crystal; symmetry; theory; result
Pb4SnS2Se3; R-3m; PET-OMat-S (machine-learned potential); "unit-cell volume (hexagonal axes) 851.7 Å³; number of atoms in the cell 30"
cubic calcium titanium oxide; -; PBE+D3; "unit cell volume (Z = 1) 57.35 Å³; volume per atom 11.47 Å³"
Ra₂AmMoO₆; Fmmm; r2SCAN+U; "unit cell volume (40 atoms) 636.0 Å³; volume per atom 15.90 Å³"
SbAsTe₃; C2/m; r2SCAN+rVV10; "volume of the conventional unit cell 628.8 Å³; number of formula units Z 4"
Ir₂BiSbSe₂; P2₁; PET-MAD-S 1.6 (machine-learned potential); cell volume (12 atoms) 250.2 Å³
CaCuO₂; Cmmm; HSE; cell volume V (8 atoms) 93.78 Å³
Pt₃Pd₂Ni₃Si₄; Pm; GGA-PBE; "conventional cell volume 162.4 Å³; number of formula units Z 1; volume per atom 13.53 Å³"
La₂InGe₂; P4/mbm; r²SCAN; volume of the conventional unit cell (10 atoms) 265.5 Å³